| Crystal | Space group | Method | Remark | Net moment [μB/formula unit] |
|---|---|---|---|---|
| AlCl3 | Cmcm | r²SCAN | - | 0.00 |
| monoclinic Ag$_2$Hg$_2$SiTeSe$_2$S$_2$ | C2 | r²SCAN | - | 0.00 |
| triclinic VS$_2$I$_2$ | P$\bar{1}$ | r²SCAN+D4 | - | 0.00 |
| rhombohedral NaCuV$_2$O$_6$ | R$\bar{3}$ | r²SCAN | - | 0.00 |
| orthorhombic SrMnSnO$_4$ | P2$_1$2$_1$2$_1$ | PBE+U | - | 0.00 |
| cubic dicobalt silicide | Fm$\bar{3}$m | LDA (VWN) | - | 0.32 |
| tetragonal MgMnGe | P4/nmm | r²SCAN | - | 0.00 |
| defect chalcopyrite cobalt thiogallate | - | HSE | - | 0.00 |
| rhombohedral Mn$_2$AlC | R$\bar{3}$m | r²SCAN | - | 0.00 |
| rhombohedral Ho$_2$NiAl$_3$ | R$\bar{3}$m | r²SCAN | 4f moments left out | 0.00 |
| La2Sc3Rh2 | C2/m | r²SCAN | - | 0.36 |
| orthorhombic cadmium iodide | Pmma | optB86b-vdW | - | 0.00 |
| cubic Zr$_2$Ir | Fd$\bar{3}$m | r²SCAN | - | 0.00 |
| ScTaAl2 | Pmmm | r²SCAN | - | 0.00 |
| orthorhombic Ni$_3$O$_4$ | Cmmm | r²SCAN+U | - | 0.00 |
| monoclinic Ba$_5$SrO$_2$(CO$_4$)$_2$ | P2$_1$ | r²SCAN | - | 0.00 |
| orthorhombic Al$_5$Mo$_7$N$_{14}$ | C222$_1$ | r²SCAN | - | 0.00 |
| rhombohedral Fe$_6$InSi | R$\bar{3}$m | LDA | another spin order may be lower | 11.94 |
| monoclinic RbTl$_2$PuBr$_6$ | P2$_1$/c | r²SCAN+U | - | 5.0 |
| tetragonal AuTl$_8$ | I4/mmm | GGA-PBEsol | - | 0.00 |
| tetragonal ThAl$_2$ | I4$_1$/amd | r²SCAN | - | 0.00 |
| orthorhombic TaMn$_2$B$_4$ | Immm | HSE | - | 5.1 |
| monoclinic copper molybdate | C2/c | HISS | - | 1.00 |
| rhombohedral Fe$_7$Al | R$\bar{3}$m | r²SCAN | - | 18.07 |